Within HSE06 hybrid DFT, the (100) surface of BaZn2AsSb (P4/nmm) (7.3 Å film) is found to have a computed band gap of 0.00 eV.
tetragonal AgCu₂I₄ (P-42m) (biaxial ε_∥ = -2.4%, (001) plane) was studied in HSE06 hybrid DFT, where its computed band gap equals 0.00 eV.
monoclinic Na₃SmEr₂Te₆ (C2/m) was studied in HSE06 hybrid DFT (remark: 4f levels left out), where its computed band gap equals 1.77 eV.
trigonal Pt₇Pd₂ (P-31m) was studied in HISS, where its computed band gap equals 0.00 eV.
Within HSE06 hybrid DFT, AgCu3O2 (R-3m) is found to have a computed band gap of 1.95 eV.
monoclinic La₅Zr₂S₁₂ (C2/m) was studied in r2SCAN+rVV10, where its computed band gap equals 0.00 eV.
Within r2SCAN meta-GGA, rhombohedral La₂MgAl₃ (R-3m) is found to have a computed band gap of 0.00 eV.
Within DFT (PBEsol), tetragonal Ta₄W (I4/m) is found to have a computed band gap of 0.00 eV.
tetragonal CaCm₂S₄ (I-42d) was studied in HSE06 hybrid DFT, where its computed band gap equals 2.89 eV.
Mn2CoPt (P4/mmm) was studied in DFT-LDA, where its computed band gap equals 0.00 eV.
rhombohedral Gd₂AuAl₆Si₄ (R-3m) was studied in r2SCAN meta-GGA, where its computed band gap equals 0.00 eV.
tetragonal Zr₃In₂Ga (P4/mmm) was studied in HISS, where its computed band gap equals 0.00 eV.